First-principles data

Compound, Symmetry, Theory, Remark, Result
HfTa₂ intermetallic, #191, DFT (r2SCAN), -, unit cell volume (Z = 1) 59.19 Å³
K2PtI3Br, Amm2, DFT-PBEsol, -, unit cell volume 542.9 Å³; number of formula units Z 2; volume per atom 38.78 Å³
molybdenum iridium boride (MoIr₂B₂), #194, DFT (r2SCAN), -, unit cell volume 116.4 Å³; number of formula units Z 2
ScZrSe3, P-6c2, mBEEF, -, unit cell volume (10 atoms) 249.2 Å³; volume per atom 24.92 Å³
Ag₃Ni₃Sn₂ intermetallic, #160, PW91, -, "unit cell volume (hexagonal axes, 24 atoms) 396.5 Å³"
Hf₉Os₈Pd₂ intermetallic, #139, DFT-PBE, -, unit cell volume 657.4 Å³; number of atoms in the cell 38
NiSeS, #14, DFT-PBEsol, -, unit cell volume 185.5 Å³; number of atoms in the cell 12
Pt₅SSe₆Te₃, #156, r2SCAN+D3(BJ), -, unit cell volume (15 atoms) 327.8 Å³; volume per atom 21.85 Å³
lithium orthoantimonate, #139, DFT-PBEsol, -, unit cell volume 147.0 Å³; number of formula units Z 2
GeSn₃C₄, #25, DFT (LDA), -, unit cell volume 119.0 Å³; number of formula units Z 1
In3GaSb4, R3m, DFT (r2SCAN), -, unit cell volume (hexagonal axes) 807.6 Å³; number of formula units Z 3
Cd₂GeSe₄, #39, DFT-PBEsol, doubtful: it relaxed to a cell whose proportions differ from the given one's by over 8%, unit cell volume (28 atoms) 725.0 Å³